First-principles data

| Crystal | Symmetry | Method | Result |
|---|---|---|---|
| PuAgBr₄ | #12 | r²SCAN+rVV10 shifted to the HSE06 gap | real part of the refractive index for E ∥ a at 589 nm 1.93; refractive index at 589 nm for light polarized along b 2.01; 589 nm index of refraction with vibration direction nearly normal to (001) 2.01 |
| CoCdBi₂O₆ | #1 | r²SCAN+U shifted to the HSE06 gap | RI at 589 nm (vibration direction 25° from a) 3.22; n (λ = 589 nm, E at 10° to c) 3.54; index of refraction at 589 nm along a principal axis tilted 33° from b 3.76 |
| NaMnP | P4/nmm | r²SCAN shifted to the HSE06 gap | n(E ⊥ c) at 589 nm 3.61; refractive index for 589 nm light polarised parallel to the c-axis 2.95 |
| Mo₂ScCsO₈ | #164 | r²SCAN shifted to the HSE06 gap | n(E ⊥ c) at 589 nm 1.84; refractive index for 589 nm light polarised parallel to the c-axis 1.86 |